First-principles data

crystal  symmetry  theory  result
Lu₂O₇Si₂  #96  r2SCAN shifted to the HSE06 gap  optical absorption edge at 1 μm⁻¹ (direct transitions only) 7.21 eV; calculated absorption edge offset above Eg 0.18 eV; optical absorption edge at 10 μm⁻¹ (direct transitions only) 7.89 eV; direct optical absorption coefficient α at λ = 589 nm 0.00 per μm; theoretical maximum power conversion efficiency of a 0.5 μm thick solar cell from direct absorption 0.0 %
ordered Rb₀.₅Li₁.₅S  #12  GGA-PBEsol  average volume per atom 20.3 A^3/atom